Simulation summary

With r2SCAN with HSE06 band edges, we obtain for C on O's site in ZnSeO3 in Pnma (site 8d at 0.19 0.08 0.37) (remark: further charges may be stable) a zero phonon line (hole capture at charge -2) of 2.78 eV, a relaxation energy (hole capture at charge -2) of 1.27 eV, a mean phonon energy (hole capture at charge -2) of 32 meV, a lower bound on the Huang Rhys factor (hole capture at charge -2) of 39.6, a classical barrier to nonradiative capture (hole capture at charge -2) of 0.45 eV and an emission peak if radiative (hole capture at charge -2) of 1.51 eV.
With r2SCAN with HSE06 band edges, we obtain for a Mg dopant on an Y site in monoclinic O2ScSeY in P21/m (remark: further charges may be stable) a zero phonon line (electron capture at charge 0) of 2.72 eV, a relaxation energy (electron capture at charge 0) of 0.65 eV, a mean phonon energy (electron capture at charge 0) of 28 meV, a lower bound on the Huang Rhys factor (electron capture at charge 0) of 23.2, a classical barrier to nonradiative capture (electron capture at charge 0) of 1.63 eV and an emission peak if radiative (electron capture at charge 0) of 2.07 eV.
Calculations on an Al interstitial in rhombohedral Al2MgSe4 in R-3m with r2SCAN+rVV10 with HSE06 band edges (remark: further charges may be stable) yield a zero phonon line (electron capture at charge +2) of 1.40 eV, a relaxation energy (electron capture at charge +2) of 0.68 eV, a mean phonon energy (electron capture at charge +2) of 33 meV, a lower bound on the Huang Rhys factor (electron capture at charge +2) of 20.8, a classical barrier to nonradiative capture (electron capture at charge +2) of 0.20 eV and an emission peak if radiative (electron capture at charge +2) of 0.73 eV.
With r2SCAN with HSE06 band edges, we obtain for N on O's site in HfW2O8 in P213 (site 12b at 0.04 0.81 0.82) a zero phonon line (electron capture at charge 0) of 3.31 eV, a mean phonon energy (electron capture at charge 0) of 69 meV and an emission peak if radiative (electron capture at charge 0) of 2.34 eV.
With r2SCAN with HSE06 band edges, we obtain for a H interstitial in triclinic Hg2P2O7·2H2O in P-1 a zero phonon line (hole capture at charge -1) of 2.78 eV and a relaxation energy (hole capture at charge -1) of 2.03 eV.
With r2SCAN+rVV10 with HSE06 band edges, we obtain for a Sb antisite on the Al site in wurtzite aluminum antimonide (remark: further charges may be stable) a zero phonon line (electron capture at charge +1) of 0.92 eV, a relaxation energy (electron capture at charge +1) of 0.09 eV, an emission peak if radiative (electron capture at charge +1) of 0.83 eV and an emission width at 300 K (electron capture at charge +1) of 0.16 eV.
Calculations on a F dopant on a Se site in orthorhombic Mg4SSe3 in Pmn21 (site multiplicity 4, Wyckoff letter b, coordinates 0.25, 0.33, 0.12) with r2SCAN+rVV10 with HSE06 band edges yield a zero phonon line (hole capture at charge 0) of 2.99 eV, a relaxation energy (hole capture at charge 0) of 0.93 eV, a mean phonon energy (hole capture at charge 0) of 31 meV, a lower bound on the Huang Rhys factor (hole capture at charge 0) of 30.3, a classical barrier to nonradiative capture (hole capture at charge 0) of 1.13 eV and an emission peak if radiative (hole capture at charge 0) of 2.06 eV.
Calculations on a vacant Te site in rock-salt lead telluride in Fm-3m with r2SCAN+rVV10 with HSE06 band edges (remark: further charges may be stable) yield a zero phonon line (hole capture at charge 0) of 0.61 eV, a relaxation energy (hole capture at charge 0) of 0.24 eV, a mean phonon energy (hole capture at charge 0) of 7 meV, a lower bound on the Huang Rhys factor (hole capture at charge 0) of 35.9, a classical barrier to nonradiative capture (hole capture at charge 0) of 0.14 eV and an emission peak if radiative (hole capture at charge 0) of 0.37 eV.
With r2SCAN+rVV10 with HSE06 band edges, we obtain for a Te dopant on an As site in monoclinic As2Ba in Pc (on the 2a site, fractional coordinates 0.9, 0.35, 0.71) a zero phonon line (hole capture at charge 0) of 0.58 eV, a relaxation energy (hole capture at charge 0) of 0.26 eV, a mean phonon energy (hole capture at charge 0) of 13 meV, a lower bound on the Huang Rhys factor (hole capture at charge 0) of 19.5, a classical barrier to nonradiative capture (hole capture at charge 0) of 0.10 eV and an emission peak if radiative (hole capture at charge 0) of 0.32 eV.
Calculations on a F dopant on an O site in tetragonal Au2CaO4 in I41/a with r2SCAN with HSE06 band edges (remark: further charges may be stable) yield a zero phonon line (hole capture at charge 0) of 2.04 eV, a relaxation energy (hole capture at charge 0) of 0.66 eV, a mean phonon energy (hole capture at charge 0) of 40 meV, a lower bound on the Huang Rhys factor (hole capture at charge 0) of 16.5, a classical barrier to nonradiative capture (hole capture at charge 0) of 0.73 eV and an emission peak if radiative (hole capture at charge 0) of 1.39 eV.
With r2SCAN with HSE06 band edges, we obtain for a vacant O site in cubic Ba2YTaO6 (barium yttrium tantalate) in Fm-3m (remark: further charges may be stable; The perfect crystal gains by a distortion that a defect or a carrier set off in another calculation, so it is probably unstable at 0 K, and these numbers are for the undistorted form) a zero phonon line (hole capture at charge +1) of 3.34 eV, a relaxation energy (hole capture at charge +1) of 1.08 eV, a mean phonon energy (hole capture at charge +1) of 50 meV, a lower bound on the Huang Rhys factor (hole capture at charge +1) of 21.6, a classical barrier to nonradiative capture (hole capture at charge +1) of 1.17 eV and an emission peak if radiative (hole capture at charge +1) of 2.25 eV.
With r2SCAN+rVV10 with HSE06 band edges, we obtain for a H interstitial defect in cubic Li3S4TiTl in P-43m a zero phonon line (hole capture at charge -1) of 2.22 eV, a relaxation energy (hole capture at charge -1) of 1.02 eV, an emission peak if radiative (hole capture at charge -1) of 1.20 eV and an emission width at 300 K (hole capture at charge -1) of 0.56 eV.
With r2SCAN with HSE06 band edges, we obtain for N on O's site in Pr2(HPO3)3·H2O in P21/c (site 4e at 0.34 0.12 0.8) a zero phonon line (electron capture at charge 0) of 4.10 eV, a relaxation energy (electron capture at charge 0) of 1.44 eV, an emission peak if radiative (electron capture at charge 0) of 2.66 eV and an emission width at 300 K (electron capture at charge 0) of 0.82 eV.
With r2SCAN with HSE06 band edges, we obtain for O vacancy in scheelite-type ScVO4 in I41/a a zero phonon line (hole capture at charge +1) of 2.48 eV, a relaxation energy (hole capture at charge +1) of 1.03 eV, a mean phonon energy (hole capture at charge +1) of 68 meV, a classical barrier to nonradiative capture (hole capture at charge +1) of 0.52 eV, an emission peak if radiative (hole capture at charge +1) of 1.46 eV and an emission width at 300 K (hole capture at charge +1) of 0.67 eV.
With r2SCAN with HSE06 band edges, we obtain for a Mg antisite on the In site in tetragonal CuInMg2S4 in I-42m (remark: further charges may be stable) a zero phonon line (electron capture at charge 0) of 1.75 eV, a relaxation energy (electron capture at charge 0) of 0.15 eV, an emission peak if radiative (electron capture at charge 0) of 1.60 eV and an emission width at 300 K (electron capture at charge 0) of 0.21 eV.
Calculations on a Co dopant on a Ti site in rhombohedral SrTiO3 (strontium titanate) in R-3c with r2SCAN with HSE06 band edges (remark: further charges may be stable; By its imaginary polar vibration the perfect crystal would distort at 0 K, and these numbers are for the undistorted form) yield a zero phonon line (electron capture at charge 0) of 2.17 eV, a relaxation energy (electron capture at charge 0) of 0.73 eV, a mean phonon energy (electron capture at charge 0) of 74 meV, a lower bound on the Huang Rhys factor (electron capture at charge 0) of 9.8 and an emission peak if radiative (electron capture at charge 0) of 1.45 eV.
With r2SCAN with HSE06 band edges, we obtain for a F dopant on an O site in α-dibismuth trimolybdenum dodecaoxide (4e (0.38, 0.21, 0.43)) (remark: further charges may be stable) a zero phonon line (hole capture at charge 0) of 2.64 eV, a relaxation energy (hole capture at charge 0) of 0.91 eV, a mean phonon energy (hole capture at charge 0) of 69 meV, a classical barrier to nonradiative capture (hole capture at charge 0) of 0.83 eV, an emission peak if radiative (hole capture at charge 0) of 1.73 eV and an emission width at 300 K (hole capture at charge 0) of 0.63 eV.
With r2SCAN with HSE06 band edges, we obtain for an O interstitial in brannerite-type magnesium metavanadate in C2/m a zero phonon line (hole capture at charge -2) of 2.45 eV, a relaxation energy (hole capture at charge -2) of 1.07 eV, a mean phonon energy (hole capture at charge -2) of 43 meV, a lower bound on the Huang Rhys factor (hole capture at charge -2) of 25.1, a classical barrier to nonradiative capture (hole capture at charge -2) of 0.44 eV and an emission peak if radiative (hole capture at charge -2) of 1.38 eV.
Calculations on a vacant O site in trigonal Ag2AlInO4 in P-3m1 (2d (1/3, 2/3, z) with z = 0.09) with r2SCAN with HSE06 band edges (remark: further charges may be stable) yield a zero phonon line (electron capture at charge +1) of 1.24 eV, a relaxation energy (electron capture at charge +1) of 0.42 eV, a mean phonon energy (electron capture at charge +1) of 39 meV, a lower bound on the Huang Rhys factor (electron capture at charge +1) of 11.0, a classical barrier to nonradiative capture (electron capture at charge +1) of 0.39 eV and an emission peak if radiative (electron capture at charge +1) of 0.82 eV.
Calculations on an Al interstitial in kyanite (Al2O5Si) in P-1 with r2SCAN with HSE06 band edges (remark: further charges may be stable) yield a zero phonon line (hole capture at charge +2) of 4.94 eV, a relaxation energy (hole capture at charge +2) of 2.14 eV, an emission peak if radiative (hole capture at charge +2) of 2.80 eV and an emission width at 300 K (hole capture at charge +2) of 0.94 eV.
Calculations on a Cl dopant on an O site in monoclinic Hf3O8Sr2 in C2/m (on the 4i (0.4, 0, 0.54) site) with r2SCAN with HSE06 band edges (remark: further charges may be stable) yield a zero phonon line (hole capture at charge 0) of 5.14 eV, a relaxation energy (hole capture at charge 0) of 1.12 eV, a mean phonon energy (hole capture at charge 0) of 59 meV, a lower bound on the Huang Rhys factor (hole capture at charge 0) of 19.0, a classical barrier to nonradiative capture (hole capture at charge 0) of 3.59 eV and an emission peak if radiative (hole capture at charge 0) of 4.02 eV.
Calculations on Zn vacancy in Mg3ZnO4 in Cmmm with r2SCAN with HSE06 band edges yield a zero phonon line (electron capture at charge -1) of 3.92 eV, a relaxation energy (electron capture at charge -1) of 1.23 eV, a mean phonon energy (electron capture at charge -1) of 63 meV, a lower bound on the Huang Rhys factor (electron capture at charge -1) of 19.5, a classical barrier to nonradiative capture (electron capture at charge -1) of 1.48 eV and an emission peak if radiative (electron capture at charge -1) of 2.70 eV.
With r2SCAN with HSE06 band edges, we obtain for a vacant O site in double perovskite InNbO6Sr2 in P21/c (4e (0.26, 0.73, 0.46)) a zero phonon line (hole capture at charge +1) of 3.18 eV, a relaxation energy (hole capture at charge +1) of 1.11 eV, a mean phonon energy (hole capture at charge +1) of 51 meV, a lower bound on the Huang Rhys factor (hole capture at charge +1) of 21.6, a classical barrier to nonradiative capture (hole capture at charge +1) of 0.95 eV and an emission peak if radiative (hole capture at charge +1) of 2.06 eV.
With r2SCAN with HSE06 band edges, we obtain for La on Sc's site in BaLa2Sc2O7 in P42/mnm a zero phonon line (electron capture at charge +1) of 4.58 eV, a relaxation energy (electron capture at charge +1) of 1.17 eV, a mean phonon energy (electron capture at charge +1) of 53 meV, a lower bound on the Huang Rhys factor (electron capture at charge +1) of 21.9, a classical barrier to nonradiative capture (electron capture at charge +1) of 2.49 eV and an emission peak if radiative (electron capture at charge +1) of 3.42 eV.